First-principles data

| Crystal | Theory | Compression modulus [GPa] |
|---|---|---|
| X1-gadolinium oxyorthosilicate | r²SCAN | 137 |